r²SCAN with spin–orbit coupling gives Ag3CuIn4Te8 (space group P-4) (remark: The undoped crystal's own electrons and holes change the coefficient by 10 μV/K or more up to 10¹⁸ per cm³ at 600 K and up to 10¹⁹ at 900 K, and the second set's often at heavier doping and lower temperature too. Those values, of which some even have their sign reversed, hang on the gap, and on giving electrons and holes the same relaxation time. r2SCAN usually makes a gap too narrow. HSE06 gives these bands a gap of 0.77 eV) a thermopower of the undoped material at 300 K assuming DOS-proportional scattering of -555 μV/K, a thermopower of the undoped material at 600 K assuming DOS-proportional scattering of -266 μV/K and a thermopower of the undoped material at 900 K assuming DOS-proportional scattering of -176 μV/K.

r²SCAN with spin–orbit coupling gives CdAlSbS (space group R3m) (remark: The undoped crystal's own electrons and holes change the coefficient by 10 μV/K or more up to 10¹⁸ per cm³ at 600 K and up to 10¹⁹ at 900 K, and the second set's often at heavier doping and lower temperature too. Those values hang on the gap, and on giving electrons and holes the same relaxation time. r2SCAN usually makes a gap too narrow. HSE06 gives these bands a gap of 0.83 eV) a thermopower of the undoped material at 300 K assuming DOS-proportional scattering of -613 μV/K, a thermopower of the undoped material at 600 K assuming DOS-proportional scattering of -368 μV/K and a thermopower of the undoped material at 900 K assuming DOS-proportional scattering of -276 μV/K.

HSE06 with spin–orbit coupling gives WTe<sub>2</sub> (space group R3m) a thermopower of the undoped material at 600 K assuming DOS-proportional scattering of 113 μV/K and a thermopower of the undoped material at 900 K assuming DOS-proportional scattering of 136 μV/K.

r²SCAN with spin–orbit coupling gives Nd2Pt2O7 (space group Fd-3m) (remark: The undoped crystal's own electrons and holes change the coefficient by 10 μV/K or more up to 10¹⁸ per cm³ at 900 K, and the second set's often at heavier doping and lower temperature too. Those values hang on the gap, and on giving electrons and holes the same relaxation time. r2SCAN usually makes a gap too narrow. In the DFT code and without spin-orbit coupling, HSE06 gives these bands a gap of 2.67 eV; The holes are so heavy that they may hop rather than move in bands, which the calculation assumes) a thermopower of the undoped material at 900 K assuming DOS-proportional scattering of -720 μV/K.

HSE06 with spin–orbit coupling gives BiCuSnS<sub>4</sub> (space group Imma) a thermopower of the undoped material at 300 K assuming DOS-proportional scattering of -489 μV/K, a thermopower of the undoped material at 600 K assuming DOS-proportional scattering of -246 μV/K and a thermopower of the undoped material at 900 K assuming DOS-proportional scattering of -167 μV/K.

HSE06 with spin–orbit coupling gives Ca<sub>2</sub>Zn<sub>2</sub>P<sub>3</sub> (space group C2/m) a thermopower of the undoped material at 600 K assuming DOS-proportional scattering of 125 μV/K and a thermopower of the undoped material at 900 K assuming DOS-proportional scattering of 94 μV/K.

r²SCAN with spin–orbit coupling predicts that LaAgTeS (space group R-3m) has a thermopower of the undoped material at 900 K assuming DOS-proportional scattering of 394 μV/K.

HSE06 with spin–orbit coupling predicts that Cu<sub>2</sub>MgRh<sub>4</sub>S<sub>8</sub> (space group R-3m) has a thermopower of the undoped material at 600 K assuming DOS-proportional scattering of -821 μV/K and a thermopower of the undoped material at 900 K assuming DOS-proportional scattering of -555 μV/K.

r²SCAN with spin–orbit coupling gives MgCd<sub>3</sub>O<sub>4</sub> (space group P-43m) (remark: The undoped crystal's own electrons and holes change the coefficient by 10 μV/K or more up to 10¹⁸ per cm³ at 600 K and up to 10¹⁹ at 900 K, and the second set's often at heavier doping and lower temperature too. Those values, of which some even have their sign reversed, hang on the gap, and on giving electrons and holes the same relaxation time. r2SCAN usually makes a gap too narrow. HSE06 gives these bands a gap of 1.83 eV) a thermopower of the undoped material at 600 K assuming DOS-proportional scattering of -611 μV/K and a thermopower of the undoped material at 900 K assuming DOS-proportional scattering of -377 μV/K.

r²SCAN with spin–orbit coupling predicts that half-Heusler ScRhTe (remark: The undoped crystal's own electrons and holes change the coefficient by 10 μV/K or more up to 10¹⁹ per cm³ at 900 K, and the second set's often at heavier doping and lower temperature too. Those values hang on the gap, and on giving electrons and holes the same relaxation time. r2SCAN usually makes a gap too narrow. HSE06 gives these bands a gap of 0.91 eV) has a thermopower of the undoped material at 600 K assuming DOS-proportional scattering of 580 μV/K and a thermopower of the undoped material at 900 K assuming DOS-proportional scattering of 397 μV/K.

r²SCAN with spin–orbit coupling predicts that AlB2-type ZrB2 (space group P6/mmm) (remark: The undoped crystal's own electrons and holes change the coefficient by 10 μV/K or more up to 10²¹ per cm³ at 300 K, up to 10²¹ at 600 K and up to 10²¹ at 900 K, and the second set's often at heavier doping and lower temperature too. Those values, of which some even have their sign reversed, hang on the overlap, and on giving electrons and holes the same relaxation time. r2SCAN can close a real gap. HSE06 gives these bands no gap) has a thermopower of the undoped material at 300 K assuming DOS-proportional scattering of -1 μV/K, a thermopower of the undoped material at 600 K assuming DOS-proportional scattering of -2 μV/K and a thermopower of the undoped material at 900 K assuming DOS-proportional scattering of -5 μV/K.

HSE06 with spin–orbit coupling gives PbSe (space group Cmcm) a thermopower of the undoped material at 600 K assuming DOS-proportional scattering of 14 μV/K and a thermopower of the undoped material at 900 K assuming DOS-proportional scattering of -1 μV/K.